First-principles data

We ran r²SCAN on Sc12MgAl3 [P4/mmm] and found that its Sc 3d partial density of states at the Fermi level per eV per Sc atom is 0.95 and its Al 3p partial density of states at the Fermi level per eV per Al atom is 0.18.
We ran r²SCAN on Ba2Pd5Cu5 [Pmmm] and found that its Ba 5d partial density of states at the Fermi level per eV per Ba atom is 0.25, its Pd 4d partial density of states at the Fermi level per eV per Pd atom is 0.16 and its Cu 3d partial density of states at the Fermi level per eV per Cu atom is 0.066.
We ran r²SCAN+rVV10 on AuTe2Cl [Cmcm] and found that its Au 5d partial density of states at the Fermi level per eV per Au atom is 0.038, its Te 5s partial density of states at the Fermi level per eV per Te atom is 0.004, its Te 5p partial density of states at the Fermi level per eV per Te atom is 0.081 and its Cl 3p partial density of states at the Fermi level per eV per Cl atom is 0.013.
When ZrV3B4 [Pmm2] is calculated with r²SCAN, the Zr 4d partial density of states at the Fermi level per eV per Zr atom is 0.36, the V 3d partial density of states at the Fermi level per eV per V atom is 0.61 and the B 2p partial density of states at the Fermi level per eV per B atom is 0.044.
We ran r²SCAN on Na2ZnSn3 [Cm] and found that its Zn 3d partial density of states at the Fermi level per eV per Zn atom is 0.006, its Sn 5s partial density of states at the Fermi level per eV per Sn atom is 0.043 and its Sn 5p partial density of states at the Fermi level per eV per Sn atom is 0.28.
We ran r²SCAN+rVV10 on Ba2Y3S6 [C2/m] and found that its Ba 5d partial density of states at the Fermi level per eV per Ba atom is 0.42, its Y 4d partial density of states at the Fermi level per eV per Y atom is 0.51 and its S 3p partial density of states at the Fermi level per eV per S atom is 0.035.
When CrPt9Zn2 [P4/mmm] is calculated with r²SCAN, the Cr 3d partial density of states at the Fermi level per eV per Cr atom is 1.16, the Pt 5d partial density of states at the Fermi level per eV per Pt atom is 0.88 and the Zn 3d partial density of states at the Fermi level per eV per Zn atom is 0.011.
When Sr2Pd4GaGe3 [P-4m2] is calculated with r²SCAN, the Sr 4d partial density of states at the Fermi level per eV per Sr atom is 0.48, the Pd 4d partial density of states at the Fermi level per eV per Pd atom is 0.30, the Ga 4s partial density of states at the Fermi level per eV per Ga atom is 0.054, the Ga 4p partial density of states at the Fermi level per eV per Ga atom is 0.58, the Ge 4s partial density of states at the Fermi level per eV per Ge atom is 0.046 and the Ge 4p partial density of states at the Fermi level per eV per Ge atom is 0.60.